First-principles data

PdCu2Zn5 in I4/mmm by r²SCAN -> energy above hull (E_hull) 15 meV atom⁻¹, cohesive energy per atom 2.64 eV/atom, DOS at EF 0.26 per eV per atom, γ_band 4.96 mJ/(mol K²), volumetric mass density 8.84 g/cm³
Sc11Rh4Al9 in Cmmm by r²SCAN -> energy above hull (E_hull) 23 meV atom⁻¹, cohesive energy per atom 4.81 eV/atom, DOS at EF 0.47 per eV per atom, γ_band 26.6 mJ/(mol K²), volumetric mass density 4.26 g/cm³
Cu2Au8Ga in C2/m by r²SCAN -> energy above hull (E_hull) 32 meV atom⁻¹, cohesive energy per atom 3.49 eV/atom, DOS at EF 0.27 per eV per atom, γ_band 6.9 mJ/(mol K²), volumetric mass density 16.35 g/cm³, spin-orbit-corrected formation energy per atom -0.041 eV/atom
Tl2MgCa in Fm-3m by r²SCAN -> energy above hull (E_hull) 0.0 meV atom⁻¹, cohesive energy per atom 2.32 eV/atom, DOS at EF 0.22 per eV per atom, γ_band 2.08 mJ/(mol K²), volumetric mass density 7.57 g/cm³, spin-orbit-corrected formation energy per atom -0.369 eV/atom
Ga3Ni2Mg in Cmcm by r²SCAN -> energy above hull (E_hull) 80 meV atom⁻¹, cohesive energy per atom 3.56 eV/atom, DOS at EF 0.40 per eV per atom, γ_band 5.64 mJ/(mol K²), volumetric mass density 6.53 g/cm³
NiAl3Co4 in Immm by PBEsol+DMFT -> Sommerfeld coefficient γ 87.60 mJ/(mol K²)
Mg3Rh2 in P4/mbm by r²SCAN -> energy above hull (E_hull) 52 meV atom⁻¹, cohesive energy per atom 3.60 eV/atom, DOS at EF 0.21 per eV per atom, γ_band 2.45 mJ/(mol K²), volumetric mass density 5.54 g/cm³
Mo2Hf2C3 (001) in C2/m, film thickness 5.2 Å by PBEsol+DMFT -> Sommerfeld coefficient γ 13.013 mJ/(mol K²)
AgCuSr2 in R3m by r2SCAN+rVV10 -> energy above hull (E_hull) 48 meV atom⁻¹, cohesive energy per atom 2.91 eV/atom, DOS at EF 0.53 per eV per atom, γ_band 5.00 mJ/(mol K²), volumetric mass density 4.33 g/cm³
SnTaTi2 in Cmcm by PBEsol+DMFT -> Sommerfeld coefficient γ 10.040 mJ/(mol K²)
NiPt2Te6 in R-3 by PET-OMAD-S (machine-learned potential) -> αV/3 (300 K) 6.493 ppm/K, Gruneisen gamma at 300 K 0.730, Cp (300 K) 217.89 J/(mol K), entropy at 298.15 K 364.68 J/(mol K)
WV (100) in P4/nmm, film thickness 9.2 Å by PBEsol+DMFT -> Sommerfeld coefficient γ 6.572 mJ/(mol K²)
Mg2PtIn in P63/mmc by r²SCAN -> energy above hull (E_hull) 0.0 meV atom⁻¹, cohesive energy per atom 3.49 eV/atom, DOS at EF 0.32 per eV per atom, γ_band 3.00 mJ/(mol K²), volumetric mass density 7.60 g/cm³, spin-orbit-corrected formation energy per atom -0.605 eV/atom
AlPd4La in Cmmm by r²SCAN -> energy above hull (E_hull) 2 meV atom⁻¹, cohesive energy per atom 4.87 eV/atom, DOS at EF 0.29 per eV per atom, γ_band 4.08 mJ/(mol K²), volumetric mass density 9.01 g/cm³
double perovskite OsFeCa2O6 in P2_1/c by r2SCAN+U -> vibrational contribution to the entropy at 50 K 9 J/(mol K), vibrational contribution to the entropy at 100 K 42 J/(mol K), vibrational contribution to the entropy at 200 K 124 J/(mol K), vibrational contribution to the entropy at 298 K 195 J/(mol K), vibrational contribution to the entropy at 600 K 347 J/(mol K), vibrational contribution to the entropy at 1000 K 469 J/(mol K)
amorphous 28.6B2O3–54.4SiO2–7.5Al2O3–9.5ZnO (mol%) by r2SCAN+rVV10 (remark: a learned potential made the glass) -> vibrational entropy S_vib at 300 K 1.73 k_B per atom, zero-point vibrational energy (ZPVE) 111 meV atom⁻¹
Co3Y4 in R-3m by r²SCAN -> energy above hull (E_hull) 95 meV atom⁻¹, cohesive energy per atom 4.38 eV/atom, DOS at EF 0.30 per eV per atom, γ_band 4.90 mJ/(mol K²), volumetric mass density 5.81 g/cm³
Co4VHf3 in P4/mmm, (001) plane strained biaxially by +2% by PBEsol+DMFT -> Sommerfeld coefficient γ 50.512 mJ/(mol K²)
Zn2Au3Ti (110) in P4/mmm, film thickness 6.5 Å by PBEsol+DMFT -> Sommerfeld coefficient γ 14.520 mJ/(mol K²)
cubic mercuric telluride (HgTe) in F-43m by r²SCAN -> Gruneisen gamma at 300 K 0.720, Cp (300 K) 49.28 J/(mol K), entropy at 298.15 K 108.78 J/(mol K); vs observed: Grüneisen parameter -1.2 (limit T to 0 K, from thermal data), heat capacity 54.81 J/(mol K) (zinc blende, 300 K), standard entropy 106.7 J/(mol K) (298 K)
TiNa2O3 in C2/c by r²SCAN -> vibrational contribution to the entropy at 50 K 5.4 J/(mol K), vibrational contribution to the entropy at 100 K 24.6 J/(mol K), vibrational contribution to the entropy at 200 K 73.8 J/(mol K), vibrational contribution to the entropy at 298 K 115.8 J/(mol K), vibrational contribution to the entropy at 600 K 207.0 J/(mol K), vibrational contribution to the entropy at 1000 K 280.2 J/(mol K); vs observed: TiNa2O3 (cubic, Fm-3m): standard entropy 121.6 J/(mol K) (298 K)
CdNa3F6 in R-3 by r²SCAN -> energy above hull (E_hull) 34 meV atom⁻¹, cohesive energy per atom 3.45 eV/atom, DOS at EF 0.66 per eV per atom, γ_band 15.5 mJ/(mol K²), volumetric mass density 3.37 g/cm³
Mn3MgC in P4mm by r²SCAN -> energy above hull (E_hull) 6 meV atom⁻¹, cohesive energy per atom 3.86 eV/atom, DOS at EF 0.34 per eV per atom, γ_band 4.05 mJ/(mol K²), volumetric mass density 4.99 g/cm³
FeRhZr4 in I422 by PBEsol+DMFT -> Sommerfeld coefficient γ 15.450 mJ/(mol K²)
Zn5Ca in P6/mmm by r²SCAN -> heat capacity Cv at 50 K 54.6 J/(mol K), heat capacity Cv at 100 K 107.4 J/(mol K), heat capacity Cv at 200 K 136.8 J/(mol K), heat capacity Cv at 298 K 143.4 J/(mol K), heat capacity Cv at 600 K 148.2 J/(mol K), heat capacity Cv at 1000 K 148.8 J/(mol K)
antimony sulfide (Sb2S3) in C2/m by r2SCAN+rVV10 -> heat capacity Cv at 50 K 41.5 J/(mol K), heat capacity Cv at 100 K 77.0 J/(mol K), heat capacity Cv at 200 K 107.0 J/(mol K), heat capacity Cv at 298 K 116.0 J/(mol K), heat capacity Cv at 600 K 122.5 J/(mol K), heat capacity Cv at 1000 K 124.0 J/(mol K); vs observed: Sb2S3 (stibnite, Pnma): heat capacity 118 J/(mol K) (273 K)
Ti2SSeTe2 in P3m1, (0001) plane strained biaxially by -3.6% by PBEsol+DMFT -> Sommerfeld coefficient γ 8.292 mJ/(mol K²)
WTa in P4/nmm by GGA-PBEsol -> wavenumber of the lowest-lying optical phonon at the Brillouin zone centre (negative if imaginary) 122.0 cm⁻¹, αV/3 (300 K) 5.259 ppm/K, Gruneisen gamma at 300 K 1.696, Cp (300 K) 48.92 J/(mol K), entropy at 298.15 K 69.30 J/(mol K)
Ni3MgLa2Sb4 in P-4m2 by r²SCAN -> energy above hull (E_hull) 90 meV atom⁻¹, cohesive energy per atom 4.09 eV/atom, DOS at EF 0.35 per eV per atom, γ_band 8.3 mJ/(mol K²), volumetric mass density 7.42 g/cm³, spin-orbit-corrected formation energy per atom -0.718 eV/atom
Zn6Ni7Ge2 in Fd-3m by r²SCAN -> energy above hull (E_hull) 22 meV atom⁻¹, cohesive energy per atom 3.51 eV/atom, DOS at EF 0.41 per eV per atom, γ_band 14.5 mJ/(mol K²), volumetric mass density 8.58 g/cm³; vs observed: density 8.35 g/cm³ (filled Ni2Ti type, X-ray density, X-ray diffraction)
Nb4MnS8 in P6_3/mmc by r²SCAN -> energy above hull (E_hull) 0.0 meV atom⁻¹, cohesive energy per atom 5.35 eV/atom, DOS at EF 0.39 per eV per atom, γ_band 12.0 mJ/(mol K²), volumetric mass density 4.65 g/cm³; vs observed: Mn0.25NbS2 (alloy, hexagonal, P63/mmc): density 4.65 g/cm³
Cd2TaTi3C2 in P3m1, fixed Ti3TaIn2C2 cell by PBEsol+DMFT -> Sommerfeld coefficient γ 15.136 mJ/(mol K²)